Calculated properties

IZO glass (In:Zn = 78:22) by r2SCAN+rVV10 (remark: a learned potential made the glass) -> vibrational contribution to the entropy at 300 K 2.74 k_B per atom, E_ZPE 58.9 meV/atom
amorphous Hf89Al11 oxynitride with 7% N by r2SCAN+rVV10 (remark: a learned potential made the glass) -> vibrational contribution to the entropy at 300 K 2.37 k_B per atom, E_ZPE 69.7 meV/atom
lanthanum tantalum zirconium oxide glass (La₀.₇₈Ta₀.₁₄Zr₀.₀₈O₁.₆₈) by r2SCAN+rVV10 (remark: a learned potential made the glass) -> vibrational contribution to the entropy at 300 K 3.03 k_B per atom, E_ZPE 53.5 meV/atom
amorphous Al76Ta24 oxide by r2SCAN+rVV10 (remark: a learned potential made the glass) -> vibrational contribution to the entropy at 300 K 1.82 k_B per atom, E_ZPE 85.6 meV/atom
tantalum hafnium germanium silicon oxide glass (Hf/(Ta+Hf+Ge+Si) = 0.17, Ge/(Ta+Hf+Ge+Si) = 0.11, Si/(Ta+Hf+Ge+Si) = 0.1) by r2SCAN+rVV10 (remark: a learned potential made the glass) -> vibrational contribution to the entropy at 300 K 2.37 k_B per atom, E_ZPE 75.2 meV/atom
SiYON glass (36.2 at.% Si, 4 at.% Y, 22.1 at.% O and 37.6 at.% N) by r2SCAN+rVV10 (remark: a learned potential made the glass) -> vibrational contribution to the entropy at 300 K 1.44 k_B per atom, E_ZPE 105 meV/atom
amorphous C54H37Si9 at 2.378 g/cm³ by r2SCAN+rVV10 (remark: a learned potential made the glass; the glass is under strong stress) -> vibrational contribution to the entropy at 300 K 0.645 k_B per atom, E_ZPE 212 meV/atom
amorphous Al65La25Sr10 oxide by r2SCAN+rVV10 (remark: a learned potential made the glass) -> vibrational contribution to the entropy at 300 K 2.19 k_B per atom, E_ZPE 77.1 meV/atom
Te-Ge-Se glass (20 at.% Ge and 8 at.% Se, balance Te) by r2SCAN+rVV10 (remark: a learned potential made the glass) -> vibrational contribution to the entropy at 300 K 5.81 k_B per atom, E_ZPE 19.6 meV/atom
hafnium barium oxide glass (Hf₀.₉Ba₀.₁O₁.₉) by r2SCAN+rVV10 (remark: a learned potential made the glass) -> vibrational contribution to the entropy at 300 K 2.59 k_B per atom, E_ZPE 65.2 meV/atom
hafnium tantalum barium oxide glass (Ta/(Hf+Ta+Ba) = 0.35, Ba/(Hf+Ta+Ba) = 0.25) by r2SCAN+rVV10 (remark: a learned potential made the glass) -> vibrational contribution to the entropy at 300 K 2.75 k_B per atom, E_ZPE 64.5 meV/atom
Se-Si-Ge-As glass (22 at.% Si, 19 at.% Ge and 7 at.% As, balance Se) by r2SCAN+rVV10 (remark: a learned potential made the glass) -> vibrational contribution to the entropy at 300 K 4.31 k_B per atom, E_ZPE 35.3 meV/atom
SiYON glass (25.8 at.% Si, 11.6 at.% Y, 50.1 at.% O and 12.5 at.% N) by r2SCAN+rVV10 (remark: a learned potential made the glass) -> vibrational contribution to the entropy at 300 K 1.84 k_B per atom, E_ZPE 93.3 meV/atom
titanium zirconium tantalum oxide glass (Zr/(Ti+Zr+Ta) = 0.34, Ta/(Ti+Zr+Ta) = 0.28) by r2SCAN+rVV10 (remark: a learned potential made the glass) -> vibrational contribution to the entropy at 300 K 2.24 k_B per atom, E_ZPE 72.2 meV/atom
SiAlBON glass (29.4 at.% Si, 10.1 at.% Al, 2.5 at.% B, 18.6 at.% O and 39.4 at.% N) by r2SCAN+rVV10 (remark: a learned potential made the glass) -> vibrational contribution to the entropy at 300 K 1.32 k_B per atom, E_ZPE 108 meV/atom
amorphous Hf60La27Si13 oxide by r2SCAN+rVV10 (remark: a learned potential made the glass) -> vibrational contribution to the entropy at 300 K 2.55 k_B per atom, E_ZPE 67.6 meV/atom
tantalum barium silicon zirconium oxide glass (Ba/(Ta+Ba+Si+Zr) = 0.25, Si/(Ta+Ba+Si+Zr) = 0.17, Zr/(Ta+Ba+Si+Zr) = 0.07) by r2SCAN+rVV10 (remark: a learned potential made the glass) -> vibrational contribution to the entropy at 300 K 2.57 k_B per atom, E_ZPE 72.1 meV/atom
titanium niobium hafnium oxide glass (Nb/(Ti+Nb+Hf) = 0.19, Hf/(Ti+Nb+Hf) = 0.12) by r2SCAN+rVV10 (remark: a learned potential made the glass) -> vibrational contribution to the entropy at 300 K 2.14 k_B per atom, E_ZPE 73.6 meV/atom
Ca₇Zr₂La glass by DFT (r2SCAN) (remark: a learned potential made the glass; the alloy has partly unmixed; some cells are partly ordered) -> vibrational contribution to the entropy at 300 K 5.29 k_B per atom, E_ZPE 20.5 meV/atom
hafnium silicon aluminum oxide glass (Si/(Hf+Si+Al) = 0.35, Al/(Hf+Si+Al) = 0.17) by r2SCAN+rVV10 (remark: a learned potential made the glass) -> vibrational contribution to the entropy at 300 K 2.06 k_B per atom, E_ZPE 84.2 meV/atom
amorphous Al56Hf44 oxide by r2SCAN+rVV10 (remark: a learned potential made the glass) -> vibrational contribution to the entropy at 300 K 1.98 k_B per atom, E_ZPE 79.9 meV/atom
Co-P-B glass (6 at.% P and 5 at.% B, balance Co) by DFT (r2SCAN) (remark: a learned potential made the glass; some cells are partly ordered) -> vibrational contribution to the entropy at 300 K 3.42 k_B per atom, E_ZPE 39.9 meV/atom
Fe-B-Mo-W glass (20 at.% B, 10 at.% Mo and 8 at.% W, balance Fe) by DFT (r2SCAN) (remark: a learned potential made the glass) -> vibrational contribution to the entropy at 300 K 3.12 k_B per atom, E_ZPE 47.4 meV/atom
Co-B-Ga-C glass (29 at.% B, 7 at.% Ga and 5 at.% C, balance Co) by DFT (r2SCAN) (remark: a learned potential made the glass) -> vibrational contribution to the entropy at 300 K 2.67 k_B per atom, E_ZPE 58.3 meV/atom
amorphous B62Ca21Si17 oxynitride with 32% N by r2SCAN+rVV10 (remark: a learned potential made the glass) -> vibrational contribution to the entropy at 300 K 1.59 k_B per atom, E_ZPE 116 meV/atom
lanthanum hafnium oxide glass (Hf/(La+Hf) = 0.41) by r2SCAN+rVV10 (remark: a learned potential made the glass) -> vibrational contribution to the entropy at 300 K 2.91 k_B per atom, E_ZPE 56.2 meV/atom
SiYON glass (35 at.% Si, 3.9 at.% Y, 31.8 at.% O and 29.3 at.% N) by r2SCAN+rVV10 (remark: a learned potential made the glass) -> vibrational contribution to the entropy at 300 K 1.49 k_B per atom, E_ZPE 104 meV/atom
Si:H glass (35 at.% H, 2.146 g/cc) by r2SCAN+rVV10 (remark: a learned potential made the glass) -> vibrational contribution to the entropy at 300 K 1.86 k_B per atom, E_ZPE 113 meV/atom
silicon boron aluminum oxide glass (B/(Si+B+Al) = 0.31, Al/(Si+B+Al) = 0.07) by r2SCAN+rVV10 (remark: a learned potential made the glass) -> vibrational contribution to the entropy at 300 K 1.68 k_B per atom, E_ZPE 111 meV/atom
zirconium tantalum oxide glass (Ta/(Zr+Ta) = 0.36) by r2SCAN+rVV10 (remark: a learned potential made the glass) -> vibrational contribution to the entropy at 300 K 2.32 k_B per atom, E_ZPE 69.8 meV/atom
AlCaSiON glass (28 at.% Al, 8.5 at.% Ca, 5.9 at.% Si, 47.8 at.% O and 9.8 at.% N) by r2SCAN+rVV10 (remark: a learned potential made the glass) -> vibrational contribution to the entropy at 300 K 1.74 k_B per atom, E_ZPE 88.6 meV/atom
silicon phosphorus boron oxide glass (P/(Si+P+B) = 0.16, B/(Si+P+B) = 0.11) by r2SCAN+rVV10 (remark: a learned potential made the glass) -> vibrational contribution to the entropy at 300 K 1.71 k_B per atom, E_ZPE 108 meV/atom